Task: estimate the PBEsol+DMFT result for AgCuSe₂ [P2₁/c].
Answer: electronic heat capacity coefficient γ 3.216 mJ/(mol K²)